According to r2SCAN, GaZr3 (Pm-3n) has a volume of the unit cell of 166.4 Å³ and a number of atoms in the cell of 8.
According to SevenNet-l3i5+D3(BJ) (machine-learned potential), NbTa3Li4O12 (R3) has a volume of the unit cell (hexagonal axes) of 639.6 Å³ and a number of formula units Z of 3.
According to r2SCAN, GaCuAg2F6 (C2/m) has a volume of the unit cell (20 atoms) of 270.5 Å³.
According to PET-OMAD-S (machine-learned potential), HfTiGe2Si2 (C2) has a volume of the unit cell (12 atoms) of 187.9 Å³ and a volume per atom of 15.66 Å³.
According to PET-OMat-S (machine-learned potential), PdFeSb4 (P21/c) has a volume of the unit cell of 266.9 Å³ and a number of atoms in the cell of 12.
At the r2SCAN+U+rVV10 level, CuYCsBr6 (P1) shows a volume of the unit cell (9 atoms) of 296.7 Å³ and a volume per atom of 32.97 Å³.
At the PET-OMat-S+D3(BJ) (machine-learned potential) level, InAgCl4 (P-1) shows a volume of the unit cell (6 atoms) of 150.7 Å³ and a volume per atom of 25.12 Å³.
According to MACE-MPA-0+D3(BJ) (machine-learned potential), Ga2PbBr6 (R3) has a volume of the unit cell (hexagonal axes) of 903.6 Å³ and a number of atoms in the cell of 27.
At the PBE level, GaScCu2O4 (P-3m1) shows a volume of the unit cell (Z = 1) of 98.70 Å³ and a volume per atom of 12.34 Å³.
At the PET-OMat-S (machine-learned potential) level, Y4SiGeS2 (I-4m2) shows a volume of the unit cell of 371.8 Å³, a number of formula units Z of 2 and a volume per atom of 23.24 Å³.
According to SevenNet-0 (machine-learned potential), Li2GeSe3 (Imm2) has a volume of the unit cell of 292.8 Å³ and a number of atoms in the cell of 12.
According to r2SCAN, PrSeCl (P4/nmm) has a volume of the unit cell (6 atoms) of 146.7 Å³.
At the HSE06 level, Hg4CdSe3Te2 (Cm) shows a volume of the unit cell of 633.4 Å³ and a number of atoms in the cell of 20.
At the revTPSS level, Al2Co3Fe (P4/mmm) shows a volume of the unit cell (Z = 1) of 67.44 Å³ and a volume per atom of 11.24 Å³.
According to r2SCAN, CuFe3N (Pm-3m) has a volume of the unit cell (Z = 1) of 54.20 Å³.
At the r2SCAN+rVV10 level, Sc4SbTe3 (I4/mmm) shows a volume of the unit cell of 402.6 Å³, a number of formula units Z of 2 and a volume per atom of 25.16 Å³.
At the r2SCAN level, Er2GeS (I41/amd) shows a volume of the unit cell of 360.0 Å³ and a number of formula units Z of 4.
According to r2SCAN, CuAlTe2 (I-42d) has a volume of the unit cell of 438.1 Å³ and a number of atoms in the cell of 16.
According to r2SCAN, Zr5CP3 (P63/mcm) has a volume of the unit cell (18 atoms) of 294.1 Å³.
At the MEAM (force field) level, MnFe2CoNi8 (Pmm2) shows a volume of the unit cell (Z = 1) of 135.0 Å³.
At the HSE06 level, ZnFe8Nb3 (P3m1) (remark: not the ground state; doubtful) shows a volume of the unit cell (12 atoms) of 170.1 Å³.
According to PBEsol, SiC (P63/mmc) has a volume of the unit cell of 33.45 Å³ and a number of formula units Z of 2.
According to r2SCAN+U, BaNi3V2O10H2 (R-3m) has a volume of the unit cell (hexagonal axes, 54 atoms) of 625.9 Å³.
At the r2SCAN level, CdMn4Se8 (F-43m) shows a volume of the unit cell (52 atoms) of 1204 Å³.